Simulation summary

NbSiSb in P4/nmm, electrons | HSE06 + spin-orbit coupling | max. power factor/τ (T = 600 K) 1.9 ×10¹⁰ W/(m K² s) | max. power factor/τ (T = 900 K) 2.4 ×10¹⁰ W/(m K² s)
double perovskite Sr₂HoRuO₆ | r2SCAN meta-GGA | elastic constant C11 239 GPa | elastic constant C12 132 GPa | elastic constant C13 95.7 GPa | elastic constant C22 241 GPa | elastic constant C23 80.7 GPa | elastic constant C33 288 GPa